Calculated properties

rhombohedral InAlO2 [R-3m]
functional: DFT (r2SCAN)
In RMS displacement per axis at 298 K: 0.073 Å
Al RMS displacement per axis at 298 K: 0.059 Å
O RMS displacement per axis at 298 K: 0.063 Å

tetragonal DyBi2O4I [P4/mmm]
functional: DFT (r2SCAN)
Dy RMS displacement per axis at 298 K: 0.077 Å
Bi RMS displacement per axis at 298 K: 0.076 Å
O RMS displacement per axis at 298 K: 0.085 Å
I RMS displacement per axis at 298 K: 0.115 Å

2H-SnS2 [P-3m1]
functional: r2SCAN+rVV10
Sn RMS displacement per axis at 298 K: 0.100 Å
S RMS displacement per axis at 298 K: 0.101 Å

tetragonal Ba11In6O3 [I4/mcm]
functional: DFT (r2SCAN)
Ba RMS displacement per axis at 298 K: 0.137 Å
In RMS displacement per axis at 298 K: 0.131 Å
O RMS displacement per axis at 298 K: 0.127 Å

orthorhombic Ba3VS5 [Pnma]
functional: r2SCAN+rVV10
Ba RMS displacement per axis at 298 K: 0.109 Å
V RMS displacement per axis at 298 K: 0.090 Å
S RMS displacement per axis at 298 K: 0.116 Å

monoclinic NaYP2O7 [P21]
functional: DFT (r2SCAN)
Na RMS displacement per axis at 298 K: 0.136 Å
Y RMS displacement per axis at 298 K: 0.091 Å
P RMS displacement per axis at 298 K: 0.089 Å
O RMS displacement per axis at 298 K: 0.122 Å

spinel ZnRh2O4
functional: DFT (r2SCAN)
Zn RMS displacement per axis at 298 K: 0.073 Å
Rh RMS displacement per axis at 298 K: 0.053 Å
O RMS displacement per axis at 298 K: 0.068 Å

rhombohedral Nb2Ru3Ge2 [R3m]
functional: DFT (r2SCAN)
Nb RMS displacement per axis at 298 K: 0.057 Å
Ru RMS displacement per axis at 298 K: 0.055 Å
Ge RMS displacement per axis at 298 K: 0.066 Å

Y4Zr3O12 [P-1]
functional: DFT (r2SCAN)
Y RMS displacement per axis at 298 K: 0.063 Å
Zr RMS displacement per axis at 298 K: 0.060 Å
O RMS displacement per axis at 298 K: 0.077 Å

As [Cmce]
functional: r2SCAN+rVV10
As RMS displacement per axis at 298 K: 0.117 Å

triclinic Cs2Hg3Ge2S8 [P-1]
functional: r2SCAN+rVV10
Cs RMS displacement per axis at 298 K: 0.181 Å
Hg RMS displacement per axis at 298 K: 0.168 Å
Ge RMS displacement per axis at 298 K: 0.129 Å
S RMS displacement per axis at 298 K: 0.149 Å

orthorhombic SrCaMgAsP [Cmc21]
functional: r2SCAN+rVV10
Sr RMS displacement per axis at 298 K: 0.108 Å
Ca RMS displacement per axis at 298 K: 0.096 Å
Mg RMS displacement per axis at 298 K: 0.097 Å
As RMS displacement per axis at 298 K: 0.096 Å
P RMS displacement per axis at 298 K: 0.087 Å

monoclinic Ba2Pd(AsO4)2 [C2/m]
functional: DFT (r2SCAN)
Ba RMS displacement per axis at 298 K: 0.099 Å
Pd RMS displacement per axis at 298 K: 0.085 Å
As RMS displacement per axis at 298 K: 0.087 Å
O RMS displacement per axis at 298 K: 0.116 Å

orthorhombic CaPdPt2O6 [Cmmm]
functional: DFT (r2SCAN)
Ca RMS displacement per axis at 298 K: 0.080 Å
Pd RMS displacement per axis at 298 K: 0.058 Å
Pt RMS displacement per axis at 298 K: 0.051 Å
O RMS displacement per axis at 298 K: 0.069 Å

tetragonal MgBeSi2As4 [I-4]
functional: DFT (r2SCAN)
Mg RMS displacement per axis at 298 K: 0.103 Å
Be RMS displacement per axis at 298 K: 0.102 Å
Si RMS displacement per axis at 298 K: 0.084 Å
As RMS displacement per axis at 298 K: 0.085 Å

tetradymite-type Bi2TeSe2
functional: r2SCAN+rVV10
Bi RMS displacement per axis at 298 K: 0.119 Å
Te RMS displacement per axis at 298 K: 0.105 Å
Se RMS displacement per axis at 298 K: 0.113 Å